Within r²SCAN with HSE06's opening, amorphous SiO$_{2}$/largely crystalline HfO$_{2}$ with an oxide layer whose cations are 50% Ga and 50% Sc (remark: a learned potential made the glass) is found to have a theoretical slab gap of 5.093 eV.
amorphous SiO$_{2}$/largely crystalline HfO$_{2}$ with an oxide layer whose cations are 75% Ta and 25% Cs was studied in r²SCAN with HSE06's opening (remark: a learned potential made the glass), where its theoretical slab gap equals 4.502 eV.